* Ca3Cu2(AsO4)4 in #1: phonons at Γ and the response to a field (r²SCAN+U) static permittivity, as AMSET was given it 7.4, polar phonon's effective energy 44 meV
* Mg2CdO3 in #164: phonons at Γ and the response to a field (r²SCAN) static permittivity, as AMSET was given it 12.9, polar phonon's effective energy 73 meV